DFT results

Li1 Nb3 O8 [P21/c, No. 14], As-for-O substitution (AsO) / r2SCAN, against HSE06's band edges / peak of the defect's emission: 2.79 eV / defect's classical barrier to capture: 3.22 eV
Ge1 Na4 O6 Pd1 [C2, No. 5] / r2SCAN with spin–orbit coupling / r2SCAN gap with the coupling: 1.99 eV
Au2 O4 Pd1 [P4/ncc, No. 130] / DFT-r2SCAN / elastic constant (C11): 205 GPa / elastic constant (C12): 158 GPa / elastic constant (C13): 111 GPa / elastic constant (C33): 259 GPa / elastic constant (C44): 37.8 GPa / elastic constant (C66): 62.3 GPa
Al8 La1 Y3 [R3m, No. 160] / DFT-r2SCAN (remark: metallic, and in good metals electrons carry most of the heat) / bulk over shear modulus: 1.34 / longitudinal sound speed: 6.22 km/s / transverse sound speed: 3.81 km/s / mean sound speed: 4.21 km/s / Debye temperature: 456 K / minimum lattice thermal conductivity: 1.0 W/(m K)
Ag2 Hg1 S1 Se3 Si1 [Cm, No. 8] / r2SCAN with spin–orbit coupling (remark: The undoped crystal's own electrons and holes change the coefficient by 10 μV/K or more up to 10¹⁸ per cm³ at 600 K and up to 10¹⁹ at 900 K, and the second set's often at heavier doping and lower temperature too. Those values, of which some even have their sign reversed, hang on the gap, and on giving electrons and holes the same relaxation time. r2SCAN usually makes a gap too narrow. HSE06 gives these bands a gap of 1.21 eV) / undoped Seebeck coefficient with scattering by density of states (600 K): -550 μV/K / undoped Seebeck coefficient with scattering by density of states (900 K): -364 μV/K
Pt1 Sn1 Zn1 [F-43m, No. 216] / DFT-r2SCAN / states at the Fermi level per eV per atom of its element (Pt 5d): 0.23 / states at the Fermi level per eV per atom of its element (Zn 3d): 0.011 / states at the Fermi level per eV per atom of its element (Sn 5s): 0.072 / states at the Fermi level per eV per atom of its element (Sn 5p): 0.53
Bi1 Ga1 Mn1 O5 [Pbam, No. 55], (100) face, top layer BiO2, then GaO2 / r2SCAN+U / surface energy: 0.9 J/m2
BaNd2Ti3O10 [P21/m] / DFT-HSE06 (remark: it relaxed far from the starting structure) / lattice constant a: 7.670 Å / lattice constant b: 7.594 Å / lattice constant c: 14.492 Å / cell angle β: 97.64 degrees
Mo2 Ta1 Ti6 [C2/m, No. 12] / DFT-r2SCAN / states at the Fermi level per eV per atom of its element (Ti 3d): 1.17 / states at the Fermi level per eV per atom of its element (Ta 5d): 0.77 / states at the Fermi level per eV per atom of its element (Mo 4d): 0.47
Al1 Ir2 Sr1 Zr1 [I-4m2, No. 119] / DFT-r2SCAN / colour CIELAB (L*): 74 / colour CIELAB (a*): 4 / colour CIELAB (b*): -2 / colour CIELAB (C*): 5
Ca2 Cu1 Zn1 [P4/mmm, No. 123] / DFT-r2SCAN / resistivity times mean free path along worst axis: 10.5 ×10⁻¹⁶ Ω m²
Al1 Mn1 Ni2 [P4/mmm, No. 123] / DFT-r2SCAN (remark: without LO-TO splitting) / highest zone-center phonon frequency: 341 cm-1
AgBSe2 [P21] / r2SCAN+rVV10 / formation energy: -0.1 eV/atom
La3 Lu1 Se6 [Pnnm, No. 58] / DFT-PBE / formation energy: -2.0 eV/atom
Pd1 Si5 V4 [P4/mmm, No. 123] / PET-MAD-S 1.6 (machine-learned potential) / formation energy: -0.2 eV/atom
Ge1 S4 Sr3 [Pmn21, No. 31], hole carriers / r2SCAN with spin–orbit coupling / Seebeck coefficient at 300 K (doping 1e+18 per cm³): 517 μV/K / Seebeck coefficient at 300 K (doping 1e+19 per cm³): 321 μV/K / Seebeck coefficient at 300 K (doping 1e+20 per cm³): 142 μV/K / Seebeck coefficient at 300 K (doping 1e+21 per cm³): 31 μV/K
Ge1 Hf1 Te1, slab model of the (100) surface, t ≈ 10 Å, outermost Ge atoms replaced with Sn / vdW-DF3-opt2 / work function: 4.5 eV
In1 S4 Sb1 [P2/m, No. 10] / r2SCAN with spin–orbit coupling (remark: The undoped crystal's own electrons and holes change the coefficient by 10 μV/K or more up to 10¹⁸ per cm³ at 600 K and up to 10¹⁹ at 900 K, and the second set's often at heavier doping and lower temperature too. Those values, of which some even have their sign reversed, hang on the gap, and on giving electrons and holes the same relaxation time. r2SCAN usually makes a gap too narrow. HSE06 gives these bands a gap of 1.13 eV) / undoped Seebeck coefficient (best conducting, 300 K): 474 μV/K / undoped Seebeck coefficient (best conducting, 600 K): 213 μV/K / undoped Seebeck coefficient (best conducting, 900 K): 50 μV/K / undoped Seebeck coefficient (second, 300 K): -942 μV/K / undoped Seebeck coefficient (second, 600 K): -526 μV/K / undoped Seebeck coefficient (second, 900 K): -366 μV/K
Cl2 La3 Si3 [C2/m, No. 12], hole carriers / r2SCAN with spin–orbit coupling (remark: The undoped crystal's own electrons and holes change the coefficient by 10 μV/K or more up to 10²¹ per cm³ at 300 K, up to 10²¹ at 600 K and up to 10²¹ at 900 K, and the second set's often at heavier doping and lower temperature too. Those values, of which some even have their sign reversed, hang on the overlap, and on giving electrons and holes the same relaxation time. r2SCAN can close a real gap. HSE06 gives these bands no gap) / Seebeck coefficient at 600 K (doping 1e+18 per cm³): -17 μV/K / Seebeck coefficient at 600 K (doping 1e+19 per cm³): -17 μV/K / Seebeck coefficient at 600 K (doping 1e+20 per cm³): -18 μV/K / Seebeck coefficient at 600 K (doping 1e+21 per cm³): -26 μV/K
Ba3 Mn1 O9 Sn2 [P-3m1, No. 164], for T = 300 K / r2SCAN+U / lattice thermal conductivity within one 100 nm grain (a): 4.5 W/(m K) / lattice thermal conductivity within one 100 nm grain (b): 4.5 W/(m K) / lattice thermal conductivity within one 100 nm grain (c): 4.3 W/(m K)
hexagonal WSi2 [P6422, No. 181] / DFT-HSE06 / lowest optical phonon at the zone centre (negative if imaginary): 164.9 cm⁻¹
CuInGa4Te8 [P-42m] / r2SCAN+rVV10 (remark: without LO-TO splitting) / highest zone-center phonon frequency: 236 cm-1
hafnium aluminum oxynitride glass (Al/(Hf+Al) = 0.43, N/(N+O) = 0.23) / r2SCAN+rVV10 (remark: a learned potential made the glass) / density: 7.313 g/cm³ / Young's modulus: 157.078 GPa / mean coordination of the cations: 5.342 / mean bond length: 2.016 Å / formation energy: -3.010 eV/atom
Hf1 S8 Ti4 [R-3m, No. 166] / DFT-r2SCAN / shear modulus: 54.7 GPa / Young's modulus: 132 GPa / Poisson ratio: 0.21 / density: 4.27 g/cm³ / hydrostatic bulk modulus: 74.9 GPa / universal anisotropy index: 0.37
Zr3S4Te2 [P-3m1], at 6 GPa / rVV10 / lowest optical phonon at the zone centre (negative if imaginary): 32.71 cm⁻¹
LiPdGa [P-3m1] / DFT-r2SCAN / field gradient Vzz (Ga): -2.43 ×10²¹ V/m² / field gradient's asymmetry (Ga): 0.00 / quadrupole coupling size (Ga): 10.1 MHz / highest NQR line (Ga): 5.03 MHz
RhInSb2 [P21/c] / r2SCAN+rVV10 / volume: 23 Å³/atom
Ca2FePdO6 [C2/m] / r2SCAN+U / resistivity times mean free path along worst axis: 54.5 ×10⁻¹⁶ Ω m²
Hf1 In1 Sc1 [I4mm, No. 107] / DFT-r2SCAN / permittivity at 633 nm (ε1): 3.4 / permittivity at 633 nm (ε2): 21
Au1 Cu1 Sn3 [P-1, No. 2] / DFT-r2SCAN / resistivity times mean free path along worst axis: 13.4 ×10⁻¹⁶ Ω m²
Cd1 Ge1 Li2 O4 [I-42m, No. 121], H at an interstitial site (H_{i}) / the study of a defect in DD-RSH-CAM (with r2SCAN's lattice and size correction) / interstitial hydrogen's donor level below the conduction-band bottom, by DD-RSH-CAM: 0.48 eV / defect's acceptor level by DD-RSH-CAM, above the valence-band top: 5.29 eV / defect's deepest level by DD-RSH-CAM, from the nearer band edge: 0.48 eV / formation energy of interstitial H⁺ at the valence-band top, from H2 gas, by DD-RSH-CAM: -3.02 eV
LaPtAl6 [P4/mmm] / DFT-r2SCAN / colour CIELAB (L*): 79 / colour CIELAB (a*): 0.00 / colour CIELAB (b*): 1 / colour CIELAB (C*): 1